First-principles data

* Ti0.5Nb1.5GaC (P6_3/mmc), disordered solid solution: DFT (r2SCAN) mixing energy -15.1 meV/atom, interaction parameter -0.161 eV per shared site, density 7.16 g/cm³, volume above Vegard's law -0.2 %
* Sc3.875As0.125C3 (I-43d), disordered solid solution: DFT (r2SCAN) mixing energy -8.4 meV/atom, interaction parameter -0.485 eV per shared site, density 3.91 g/cm³, volume above Vegard's law -0.3 %
* Fe0.5Co0.5Sn2 (I4/mcm), disordered solid solution: DFT (r2SCAN) mixing energy 13.6 meV/atom, interaction parameter 0.163 eV per shared site, density 8.69 g/cm³, volume above Vegard's law 0.5 %
* SrV0.25Nb0.75O3 (Pm-3m), random alloy: r2SCAN+U mixing energy -65.7 meV/atom, interaction parameter -1.752 eV per shared site, net spin moment 0.12 μB/atom, density 5.63 g/cm³, volume above Vegard's law 1.4 %
* Sr4Ir0.5Rh0.5O6 (R-3c), random alloy: DFT (r2SCAN) mixing energy -6.4 meV/atom, interaction parameter -0.282 eV per shared site, net spin moment 0.09 μB/atom, density 6.07 g/cm³, volume above Vegard's law 0.1 %
* ZrTeSe (P-3m1), disordered solid solution: r2SCAN+rVV10 mixing energy 11.1 meV/atom, interaction parameter 0.066 eV per shared site, density 5.73 g/cm³, volume above Vegard's law 2.0 %
* Ca0.5La0.5Ni2Ge2 (I4/mmm), disordered solid solution: DFT (r2SCAN) mixing energy 2.6 meV/atom, interaction parameter 0.052 eV per shared site, density 6.91 g/cm³, volume above Vegard's law 0.4 %
* Bi2Te2.267Se0.733 (R-3m), disordered solid solution: r2SCAN+rVV10 mixing energy 8.6 meV/atom, interaction parameter 0.077 eV per shared site, density 7.55 g/cm³, volume above Vegard's law 0.4 %
* NbS1.5Se1.5 (P2_1/m), disordered solid solution: r2SCAN+rVV10 mixing energy 10.5 meV/atom, interaction parameter 0.056 eV per shared site, density 5.29 g/cm³, volume above Vegard's law 0.5 %
* La2NiPt0.75Mn0.25O6 (P21/c), random alloy: r2SCAN+U mixing energy 3.8 meV/atom, interaction parameter 0.200 eV per shared site, net spin moment 0.28 μB/atom, density 8.00 g/cm³, volume above Vegard's law 0.1 %
* PbTe0.257S0.743 (Fm-3m), disordered solid solution: r2SCAN+rVV10 mixing energy 30.8 meV/atom, interaction parameter 0.323 eV per shared site, density 7.74 g/cm³, volume above Vegard's law 0.6 %
* Zn0.733Cr0.267Te (F-43m), disordered solid solution: r2SCAN+rVV10 mixing energy 28.5 meV/atom, interaction parameter 0.291 eV per shared site, net spin moment 0.53 μB/atom, density 5.51 g/cm³, volume above Vegard's law -0.2 %
* CuGaTe0.208S1.792 (I-42d), disordered solid solution: r2SCAN+rVV10 mixing energy 22.1 meV/atom, interaction parameter 0.473 eV per shared site, density 4.71 g/cm³, volume above Vegard's law 0.0 %
* Cu1.5P0.5O (Pn-3m), disordered solid solution: DFT (r2SCAN) (remark: The cell didn't keep the structure that is given, since its atoms moved up to 2.7 Å from their sites and it was strained by 6%, so its values are those of a distorted form) mixing energy -216.6 meV/atom, interaction parameter -1.733 eV per shared site, density 5.14 g/cm³, volume above Vegard's law 4.7 %
* GdTa0.375Nb0.625O4 (C2/c), disordered solid solution: DFT (r2SCAN) mixing energy 0.4 meV/atom, interaction parameter 0.009 eV per shared site, net spin moment 0.00 μB/atom, density 7.58 g/cm³, volume above Vegard's law -0.1 %
* YV0.125Al0.875O3 (Pnma), disordered solid solution: r2SCAN+U mixing energy 5.7 meV/atom, interaction parameter 0.262 eV per shared site, net spin moment 0.05 μB/atom, density 5.37 g/cm³, volume above Vegard's law 0.2 %
* InAlO3 (R-3c), disordered solid solution: DFT (r2SCAN) mixing energy 103.1 meV/atom, interaction parameter 1.031 eV per shared site, density 5.96 g/cm³, volume above Vegard's law 0.9 %
* ZrSe1.875S1.125 (P2_1/m), disordered solid solution: r2SCAN+rVV10 mixing energy 10.3 meV/atom, interaction parameter 0.059 eV per shared site, density 4.97 g/cm³, volume above Vegard's law 0.6 %
* Nb0.75V0.25 (Im-3m), disordered solid solution: DFT (r2SCAN) mixing energy 48.2 meV/atom, interaction parameter 0.257 eV per shared site, density 8.10 g/cm³, volume above Vegard's law 1.0 %
* Ta2V0.5Mg0.5O6 (P4_2/mnm), disordered solid solution: r2SCAN+U mixing energy 0.1 meV/atom, interaction parameter 0.003 eV per shared site, net spin moment 0.00 μB/atom, density 7.95 g/cm³, volume above Vegard's law 0.0 %
* Mg0.5Cu0.5WO4 (P2/c), disordered solid solution: DFT (r2SCAN) mixing energy 7.9 meV/atom, interaction parameter 0.190 eV per shared site, net spin moment 0.00 μB/atom, density 7.38 g/cm³, volume above Vegard's law -0.8 %
* SrMg2Sb1.476As0.524 (P-3m1), disordered solid solution: r2SCAN+rVV10 mixing energy 13.4 meV/atom, interaction parameter 0.174 eV per shared site, density 4.12 g/cm³, volume above Vegard's law 0.1 %
* Ge0.25Ir0.75O2 (P4_2/mnm), disordered solid solution: DFT (r2SCAN) mixing energy 28.3 meV/atom, interaction parameter 0.453 eV per shared site, density 10.41 g/cm³
* Ca0.25Sr0.75MoO4 (I4_1/a), disordered solid solution: DFT (r2SCAN) mixing energy 4.4 meV/atom, interaction parameter 0.141 eV per shared site, density 4.59 g/cm³, volume above Vegard's law 0.1 %